Computed values

1. K8SrCaW4ReO20(AsO4) (space group P1): r²SCAN theoretical band gap E_g 2.65 eV
2. cubic Ba1 In1 K1 Mo1 O6 (space group No. 216), wavelength: 248: HSE06 with independent particles, at long wavelengths long-wavelength refractive index (HSE06-IPA) 2.14, long-wavelength birefringence in the independent-particle approximation with HSE06 bands 0.000